First-principles data

triclinic SrAs$_{2}$S$_{4}$ in P1, #1
functional: DFT-PBEsol
conventional cell volume (7 atoms): 174.7 Å³
volume per atom: 24.96 Å³

orthorhombic KNa$_{2}$GaO$_{3}$ in Pnma, #62
functional: DFT-r2SCAN
cell volume: 403.5 Å³
number of atoms in the cell: 28

monoclinic Rb$_{2}$IrO$_{3}$ in P2$_{1}$/m, #11
functional: DFT-r2SCAN
cell volume V (12 atoms): 287.0 Å³

rhombohedral Sc$_{2}$InAl$_{2}$N$_{5}$ in R3m, #160
functional: DFT (LDA)
unit cell volume (hexagonal axes, 30 atoms): 301.8 Å³

TlCaHfF7 in Cmcm
functional: DFT-HSE06
unit cell volume (Z = 4): 666.4 Å³

tetragonal Ba$_{2}$MgSe$_{2}$F$_{2}$ in P$\bar{4}$m2, #115
functional: DFT-PBEsol
unit cell volume (7 atoms): 167.4 Å³

BaRhO6I in P312
functional: SCAN+rVV10
volume of the unit cell (9 atoms): 136.2 Å³

monoclinic BaFeInO$_{4}$ in Pc, #7
functional: r2SCAN+U
volume of the conventional unit cell: 403.8 Å³
number of atoms in the cell: 28

tetragonal HfTiC$_{2}$ in P4/mmm, #123
functional: r2SCAN+rVV10
unit-cell volume: 45.43 Å³
number of formula units Z: 1
volume per atom: 11.36 Å³

YN2 in C2/c
functional: DFT-r2SCAN
volume of the unit cell (12 atoms): 150.8 Å³

orthorhombic TaV in Cmmm, #65
functional: DFT-PBE
volume of the unit cell (Z = 2): 64.29 Å³
volume per atom: 16.07 Å³

Sn3SSeTe in P3m1
functional: DFT-PBEsol
volume of the conventional unit cell (6 atoms): 161.2 Å³

trigonal HgGaAsPo in P3m1, #156
functional: DFT-r2SCAN
unit cell volume: 119.4 Å³
number of formula units Z: 1
volume per atom: 29.86 Å³

cubic MnNi$_{6}$AlH in F$\bar{4}$3m, #216
functional: DFT-r2SCAN
unit cell volume (36 atoms): 362.9 Å³
volume per atom: 10.08 Å³

tetragonal CuAl$_{2}$Ru$_{2}$ in P4/m, #83
functional: MS-PBEl
volume of the unit cell: 131.9 Å³
number of atoms in the cell: 10

trigonal Rb$_{2}$Bi$_{2}$Al$_{2}$O$_{7}$ in P$\bar{3}$m1, #164
functional: DFT-PBE
volume of the conventional unit cell: 254.7 Å³
number of formula units Z: 1

half-Heusler HfOsTe
functional: r2SCAN+rVV10
cell volume V (Z = 4): 247.6 Å³

rhombohedral SrThBr$_{6}$ in R$\bar{3}$, #148
functional: DFT-PBEsol
unit cell volume (hexagonal axes, Z = 3): 877.8 Å³
volume per atom: 36.58 Å³

NiAs-type BeTe
functional: GFN1-xTB (tight binding)
unit cell volume (4 atoms): 71.11 Å³
volume per atom: 17.78 Å³

tetragonal Zn$_{4}$Cd$_{3}$InGa$_{4}$ in I4mm, #107
functional: DFT-r2SCAN
unit cell volume (24 atoms): 451.8 Å³
volume per atom: 18.83 Å³

orthorhombic Pt$_{2}$InGe in Pbcm, #57
functional: DFT-r2SCAN
cell volume: 294.9 Å³
number of formula units Z: 4

Ga2SiTe in I-42d
functional: DFT-r2SCAN
cell volume (Z = 4): 412.5 Å³
volume per atom: 25.78 Å³

MgWTeO6 in P21212
functional: DFT-PBE
cell volume: 253.8 Å³
number of atoms in the cell: 18
volume per atom: 14.10 Å³

rhombohedral In$_{7}$NAs$_{3}$P$_{3}$ in R3m, #160
functional: DFT-r2SCAN
unit cell volume (hexagonal axes, 42 atoms): 1065 Å³
volume per atom: 25.35 Å³

orthorhombic Mg$_{2}$SnSe$_{4}$ in Cmc2$_{1}$, #36
functional: DFT-HSE06
volume of the unit cell (28 atoms): 664.3 Å³

orthorhombic Sc$_{6}$Ir$_{3}$Cu$_{2}$Ag in Immm, #71
functional: DFT-PBEsol
unit cell volume (24 atoms): 401.8 Å³
volume per atom: 16.74 Å³

cubic Pb$_{2}$TiMnO$_{6}$ in Fm$\bar{3}$m, #225
functional: DFT-PBEsol
remark: not the ground state
cell volume V: 460.6 Å³
number of atoms in the cell: 40

Rb2AsOF5 in I4mm
functional: AM05
unit cell volume (Z = 2): 332.0 Å³

monoclinic Co$_{4}$Mn$_{11}$O$_{24}$ in Cm, #8
functional: r2SCAN+U
cell volume (78 atoms): 801.8 Å³

triclinic MgAg$_{2}$Al$_{2}$ in P$\bar{1}$, #2
functional: SOGGA
unit-cell volume: 85.20 Å³
number of formula units Z: 1

monoclinic NaSr$_{2}$SbS$_{4}$ in Cm, #8
functional: r2SCAN+rVV10
unit cell volume: 420.2 Å³
number of formula units Z: 2

SrCa2MoO6 in P21/c
functional: DFT-r2SCAN
cell volume: 272.4 Å³
number of formula units Z: 2